compound & symmetry & theory & result \\
\hline
CsMg4P3 & P4/mmm & DFT-PBEsol & cell volume V (Z = 1) 196.8 Å³ \\
rhombohedral ordered In0.5Ga0.5Se & #166 & vdW-DF-C09 & cell volume V (hexagonal axes) 286.4 Å³; number of atoms in the cell 12 \\
hexagonal ZnTe & #186 & r2SCAN+rVV10 & cell volume V (Z = 8) 449.8 Å³; volume per atom 28.11 Å³ \\
HfZrBr8 & P2 & rVV10 & cell volume V 320.8 Å³; number of atoms in the cell 10; volume per atom 32.08 Å³ \\
monoclinic SeCl4 & #15 & r2SCAN+rVV10 & cell volume V (80 atoms) 2104 Å³; volume per atom 26.30 Å³ \\
hexagonal TmAgSn & #186 & r2SCAN+rVV10 & cell volume V 135.8 Å³; number of formula units Z 2 \\
Ti2GaB & P63/mmc & DFT-PBEsol & cell volume V 115.0 Å³; number of atoms in the cell 8; volume per atom 14.38 Å³ \\
half-Heusler ScNiSb & #216 & DFT-PBEsol & cell volume V 219.3 Å³; number of atoms in the cell 12; volume per atom 18.28 Å³ \\
orthorhombic FeB2 & #62 & DFT-r2SCAN & cell volume V (12 atoms) 84.96 Å³; volume per atom 7.080 Å³ \\
ZnTiIr2 & Fm-3m & DFT-PBE & cell volume V (16 atoms) 230.0 Å³; volume per atom 14.37 Å³ \\
Cd4Se3Te & Cm & BEEF-vdW & cell volume V (16 atoms) 515.3 Å³; volume per atom 32.21 Å³ \\
cubic In2GeCl6 & #225 & r2SCAN+rVV10 & cell volume V (36 atoms) 896.4 Å³; volume per atom 24.90 Å³ \\
rhombohedral Tl3AsSe3 & #160 & r2SCAN+rVV10 & cell volume V (hexagonal axes, 21 atoms) 604.0 Å³ \\
tetragonal Yb4H4Br3Cl & #107 & DFT-r2SCAN & cell volume V 459.0 Å³; number of formula units Z 2 \\
Ca6AgAuIn4 & I4/mmm & DFT-HSE06 & cell volume V 661.3 Å³; number of formula units Z 2 \\
Cs5AuO2S & P4/mmm & DFT-HSE06 & cell volume V (9 atoms) 332.9 Å³ \\
rock-salt LaSe & #225 & DFT-PBE & cell volume V (8 atoms) 227.4 Å³; volume per atom 28.43 Å³ \\
orthorhombic WPd7Pt & #44 & PET-OMat-S (machine-learned potential) & cell volume V 274.5 Å³; number of atoms in the cell 18 \\
GdSbO4 & P2/c & HSE12s & cell volume V 153.6 Å³; number of atoms in the cell 12 \\
monoclinic KTlS & #11 & DFT-PBEsol & cell volume V (6 atoms) 183.6 Å³; volume per atom 30.60 Å³ \\
tetragonal SrCaPd8Sn4 & #97 & DFT-r2SCAN & cell volume V 559.9 Å³; number of formula units Z 2 \\
cubic Co8N & #225 & SevenNet-0 (machine-learned potential) & cell volume V (36 atoms) 376.5 Å³ \\
orthorhombic Cu3AsSe4 & #31 & DFT-r2SCAN & cell volume V (Z = 2) 341.4 Å³; volume per atom 21.34 Å³ \\
hexagonal Ba2CuSe3 & #174 & DFT-PBEsol & cell volume V (Z = 1) 227.7 Å³ \\